crystal	symmetry	case	functional	remark	result	lab value
tetragonal Zr6RhPt	#139	-	r2SCAN meta-GGA	-	bulk modulus B 123 GPa	-
tetragonal ScPt2Zn	#139	-	MACE-MPA-0 (machine-learned potential)	-	elastic modulus C44 85.89 GPa; isotropic Poisson ratio (VRH) 0.341; longitudinal acoustic velocity (polycrystalline average) 4.345 km/s; S-wave velocity of the polycrystalline material 2.135 km/s; θD from the mean sound velocity 282.9 K	-
orthorhombic In6P2As3Sb	#25	-	DFT (PBEsol)	-	θD from the mean sound velocity 243.9 K	-
rutile-type ZnF2	-	-	r2SCAN meta-GGA	-	static εr 7.5	-
orthorhombic Y3Pt2Ga9	#71	-	r2SCAN, for the best-conducting or the mean polarisation	above a zero of ε1 at 1.02 eV that is too damped to count	lowest plasmon energy for the most conductive or the average polarisation 14.71 eV	-
orthorhombic NiPt	#47	-	r2SCAN meta-GGA	-	net spin moment 0.61 μ_B/atom	NiPt (disordered, Fm-3m): saturation moment per atom 0.25 μB (disordered, vibrating sample magnetometer)
orthorhombic Y2NiPtGa4	#38	-	r2SCAN meta-GGA	-	ωp 3.99 eV; RMS Fermi velocity 5.45 ×10⁵ m/s; ρ0λ product 17.9 ×10⁻¹⁶ Ω m²; smallest principal plasma frequency 3.06 eV; ωp,max 4.89 eV; product of resistivity and electron mean free path along the most favourable axis 12.0 ×10⁻¹⁶ Ω m²	-
Nb	Im-3m	-	TPSS	-	density of states within about 0.2 eV of the Fermi energy 1.536 states/eV per atom; average Fermi velocity 5.562 10⁵ m/s	-
triclinic C7H7FO4	#2	-	SevenNet-0+D3(BJ) (machine-learned potential)	-	wavenumber of the lowest-lying optical phonon at the Brillouin zone centre (negative if imaginary) 20.42 cm-1	-
monoclinic Rh5Sn	#12	-	r2SCAN meta-GGA	-	partial DOS of Rh 4d states at EF per eV and Rh atom 1.39; partial DOS of Sn 5s states at EF per eV and Sn atom 0.047; partial DOS of Sn 5p states at EF per eV and Sn atom 0.12	-
monoclinic KNaSi2O5	#14	-	r2SCAN meta-GGA	-	constant-volume specific heat capacity at 298 K 0.781 J/(g K)	-
beta-Nb2C	-	-	PET-OMAD-S (machine-learned potential)	-	wavenumber of the lowest-lying optical phonon at the Brillouin zone centre (negative if imaginary) 105.4 cm-1	-
monoclinic Mg2ScNbN4	#10	n-type carriers	HSE06 with spin–orbit coupling	-	maximum PF/τ at 300 K 3.3 ×10¹⁰ W/(m K² s); maximum PF/τ at 600 K 11 ×10¹⁰ W/(m K² s); maximum PF/τ at 900 K 23 ×10¹⁰ W/(m K² s)	-
monoclinic In2HfSiO7	#8	+0.8% uniaxial strain parallel to [001]	DFT (PBEsol)	-	average volume per atom 13.5 Å^3/atom	-
orthorhombic InGa2Sn	#59	-	r2SCAN meta-GGA	-	real dielectric function ε1(633 nm) -40; dielectric loss factor ε″ at 633 nm wavelength 22	-
rhombohedral LuCu3S3	#148	-	r2SCAN meta-GGA	-	occupation n_5d per Lu atom 2.1; occupation n_4f per Lu atom 14; centroid of the occupied Lu 4f PDOS (E_VBM = 0) -5.23 eV; occupation n_3d per Cu atom 9.8; centroid of the occupied Cu 3d PDOS (E_VBM = 0) -2.36 eV; occupation n_3p per S atom 4.9	-
glassy (TiO2)0.536(GeO2)0.372(Al2O3)0.093	-	-	r2SCAN+rVV10	a learned potential made the glass	mass density (ρ) 3.86 g cm⁻³	-
trigonal Ba6NiAg	#163	-	r2SCAN meta-GGA	-	net spin moment 0.01 μ_B/atom	-
glassy (TiO2)0.646(HfO2)0.312(Ta2O5)0.042	-	-	r2SCAN+rVV10	a learned potential made the glass	Cahill-Pohl lower limit to the thermal conductivity at 300 K 1.0 W m⁻¹ K⁻¹; Cahill-Pohl lower limit to the thermal conductivity at high T 1.2 W m⁻¹ K⁻¹; vL 5.28 km/s; vT 2.77 km/s	-
rhombohedral CdHgZn2S4	#160	-	DFT-LDA	-	average electron effective mass 0.09 m_e	-
zircon-type ThGeO4	-	300 K	r2SCAN meta-GGA	-	lattice thermal conductivity 11 W m⁻¹ K⁻¹; lattice contribution to thermal conductivity in the isotopically pure limit 11 W m⁻¹ K⁻¹; lattice thermal conductivity of a polycrystal with 100 nm grains 6.6 W m⁻¹ K⁻¹; lattice heat diffusivity 5.1 mm²/s; CV/V 2.21 MJ/(m³ K); mode-heat-capacity-weighted average anharmonic linewidth as a percentage of frequency 1.3	-
monoclinic CsBaSiO3(OH)	#4	-	r2SCAN meta-GGA	-	average Cs Bader charge 0.85 e; average Ba Bader charge 1.63 e; average H Bader charge 0.63 e; average Si Bader charge 3.29 e; average O Bader charge -1.60 e	-
rhombohedral TlYBi2O6	#146	-	r2SCAN with spin–orbit coupling	-	band gap Eg including spin-orbit coupling (r2SCAN) 2.67 eV	-
triclinic Mg3W3Si4O10S6F2	#1	-	DD-r2SCANH with spin-orbit coupling	-	theoretical energy band gap 2.64 eV	-